At the PBE+D3(BJ) level, ordered GaTe0.25Se0.25S0.5 (P3m1) shows a unit cell volume of 195.6 Å³ and a number of atoms in the cell of 8.
According to DFT (r2SCAN), barium erbium niobate (I4/m) has a unit cell volume of 298.0 Å³ and a number of formula units Z of 2.
At the r2SCAN+rVV10 level, HfTe2 (Fd-3m) shows a unit cell volume of 1492 Å³ and a number of atoms in the cell of 48.
According to r2SCAN+U, MnPdO4 (P2/m) has a unit cell volume (Z = 1) of 59.10 Å³.